Computed values

Within r2SCAN+U, AgCu3Ni4O12 (space group #204) is found to have a field gradient Vzz (Ag) of 0.00 ×10²¹ V/m², a field gradient Vzz (Cu) of -11.9 ×10²¹ V/m², a field gradient's asymmetry (Cu) of 0.13, a quadrupole coupling size (Cu) of 63.5 MHz, a highest NQR line (Cu) of 31.9 MHz and a field gradient Vzz (Ni) of -1.51 ×10²¹ V/m². CaLaAu2 (space group #38) was studied in r2SCAN, where its field gradient Vzz (Ca) equals -0.69 ×10²¹ V/m², its field gradient's asymmetry (Ca) equals 0.42, its quadrupole coupling size (Ca) equals 0.684 MHz, its highest NQR line (Ca) equals 0.144 MHz and its field gradient Vzz (La) equals 1.72 ×10²¹ V/m².